Compound	Space group	Functional	Remark	Result
Cu1 Hf4 Rh1 Ti3 Zr3	R3m	DFT (PBEsol)	-	unit-cell volume (hexagonal axes) 681.6 Å³; number of formula units Z 3
1T-palladium diselenide	-	DFT (PBEsol)	-	unit-cell volume 57.49 Å³; number of formula units Z 1
rock-salt cadmium sulfide	Fm-3m	MACE-MPA-0 (machine-learned potential)	-	unit-cell volume (Z = 4) 166.9 Å³
chalcopyrite copper gallium telluride	I-42d	DFT (PBEsol)	-	unit-cell volume (Z = 4) 428.1 Å³
half-Heusler YNiBi	F-43m	PET-MAD-S 1.6 (machine-learned potential)	-	unit-cell volume (12 atoms) 268.9 Å³; volume per atom 22.41 Å³
Al1 As5 Ga2 In2	R3m	r2SCAN+SOC	-	unit-cell volume (hexagonal axes) 750.5 Å³; number of formula units Z 3; volume per atom 25.02 Å³
Pt1 S3 Si1	C2/m	rev-vdW-DF2	-	unit-cell volume (Z = 4) 416.1 Å³
Co1 Cu7	P21/m	r2SCAN meta-GGA	doubtful	unit-cell volume 182.9 Å³; number of atoms in the cell 16
Co3 Si2 Zr1	C2/m	r2SCAN meta-GGA	-	unit-cell volume (36 atoms) 461.5 Å³
Ge2 Pb1 Si1	Pmm2	GAM	-	unit-cell volume 112.8 Å³; number of formula units Z 1; volume per atom 28.20 Å³
K2NiF4-type K2MgF4	-	r2SCAN+rVV10	-	unit-cell volume 202.3 Å³; number of atoms in the cell 14
Mn4 Pd5 Sn4	P-43m	r2SCAN meta-GGA	-	unit-cell volume (Z = 1) 243.4 Å³; volume per atom 18.72 Å³
RuPdSb6	C2/m	r2SCAN meta-GGA	-	unit-cell volume (32 atoms) 821.8 Å³
Be1 Hg2 Se5 Zn2	I-4m2	DFT (PBEsol)	-	unit-cell volume (20 atoms) 469.9 Å³
Cl1 Sb1 Se1	R-3m	r2SCAN+D4	-	unit-cell volume (hexagonal axes) 512.2 Å³; number of atoms in the cell 18; volume per atom 28.46 Å³
Cu2 Pd2 Pt3	C2/m	r2SCAN meta-GGA	-	unit-cell volume (Z = 2) 198.5 Å³; volume per atom 14.18 Å³